Computed values

| Formula | Space group | Method | Formation energy of a 5 nm particle, from slabs that a learned potential relaxed and DFT didn't [eV per atom] |
|---|---|---|---|
| CaPdF4 | I4/mcm, #140 | r2SCAN, with faces that a learned potential relaxed and DFT didn't | -2.751 |
| SrAlSi | P6_3/mmc, #194 | r2SCAN, with faces that a learned potential relaxed and DFT didn't | -0.290 |
| BaMg2F6 | C2/m | r2SCAN, with faces that a learned potential relaxed and DFT didn't | -3.839 |
| Gd3O4Br | P4/mmm, #123 | r2SCAN, with faces that a learned potential relaxed and DFT didn't | -3.309 |